Compound & Space group & Functional & Result \\
\hline
layered perovskite MoO$_{4}$Sr$_{2}$ & - & PET-OMat-S (machine-learned potential) & unit cell volume 208.9 Å³; number of atoms in the cell 14 \\
In6Al2Sb3As5 & R3m & r²SCAN & unit cell volume (hexagonal axes) 1417 Å³; number of formula units Z 3; volume per atom 29.51 Å³ \\
Al$_{6}$RuSi$_{2}$ & P$\bar{6}$2m, No. 189 & r2SCAN+SOC & unit cell volume 142.0 Å³; number of atoms in the cell 9 \\
beta-HgS & - & DFT-LDA & unit cell volume (Z = 4) 198.7 Å³; volume per atom 24.84 Å³ \\
Tl2HgO2 & P-3m1 & r2SCAN+rVV10 & unit cell volume (5 atoms) 111.2 Å³ \\
Ru2NdGe2 & I4/mmm & GGA-PBEsol & unit cell volume 178.9 Å³; number of formula units Z 2; volume per atom 17.89 Å³ \\
ordered In$_{0.5}$Al$_{0.5}$As$_{0.5}$Sb$_{0.5}$ & P222$_{1}$, No. 17 & DFT-LDA & unit cell volume (8 atoms) 222.7 Å³ \\
Na2HgS2 & I4/mmm & SevenNet-0 (machine-learned potential) & unit cell volume 265.4 Å³; number of atoms in the cell 10 \\
AsBBaIr$_{2}$ & I4mm, No. 107 & r2SCAN-L & unit cell volume 195.5 Å³; number of atoms in the cell 10 \\
Co$_{3}$Ga$_{4}$Ti & P4/mmm, No. 123 & GGA-PBEsol & unit cell volume 98.94 Å³; number of atoms in the cell 8 \\
Al$_{2}$MoNb & P4mm, No. 99 & r²SCAN & unit cell volume (Z = 1) 64.91 Å³; volume per atom 16.23 Å³ \\
LuNi$_{2}$P$_{2}$ & P$\bar{3}$m1, No. 164 & PET-OMat-S (machine-learned potential) & unit cell volume (Z = 1) 76.30 Å³ \\
NaCl-type CaS & - & GGA-PBEsol & unit cell volume 178.6 Å³; number of atoms in the cell 8; volume per atom 22.32 Å³ \\
OsBi6O12 & R-3 & optPBE-vdW & unit cell volume (hexagonal axes, 57 atoms) 885.4 Å³ \\
CZn$_{2}$ & P6$_{3}$/mmc, No. 194 & r²SCAN & unit cell volume 83.60 Å³; number of atoms in the cell 6 \\
CScY & P2/m, No. 10 & r²SCAN & unit cell volume 122.8 Å³; number of atoms in the cell 6 \\
MoAl & Cmmm & PET-OMat-S (machine-learned potential) & unit cell volume (Z = 2) 61.27 Å³ \\
Ca3MgGa16 & Pm & SevenNet-l3i5 (machine-learned potential) & unit cell volume (Z = 1) 413.6 Å³; volume per atom 20.68 Å³ \\
BiHfLaO$_{6}$ & P312, No. 149 & r²SCAN & unit cell volume 135.9 Å³; number of atoms in the cell 9 \\
NaCl-type BiY & - & GGA-PBEsol & unit cell volume 242.6 Å³; number of formula units Z 4 \\
Cd$_{7}$HfSb$_{16}$ & I222, No. 23 & r2SCAN+rVV10 & unit cell volume (48 atoms) 1477 Å³ \\
CMg$_{2}$Zr$_{2}$ & P$\bar{3}$m1, No. 164 & r²SCAN & unit cell volume 99.75 Å³; number of atoms in the cell 5; volume per atom 19.95 Å³ \\
YAgSe2 & P3m1 & r²SCAN & unit cell volume 105.6 Å³; number of atoms in the cell 4 \\
AlFNa$_{2}$O$_{5}$W & Imma, No. 74 & r²SCAN & unit cell volume 493.6 Å³; number of atoms in the cell 40 \\